{"compound": "B10Ni11Ta12", "space_group": "P-6m2", "system": "substrate: GaN(0001)", "method": "revTPSS", "lattice mismatch strain with the GaN(0001) substrate at the best simple match [%]": 0.4, "ε_misfit on GaN(0001) (best match with symmetry retained) [%]": 0.4, "epitaxial strain on GaN(0001) (best simple symmetry-preserving lattice match) [%]": 0.4, "area of the smallest interface cell matching the GaN(0001) substrate to within 2% [Å²]": 36}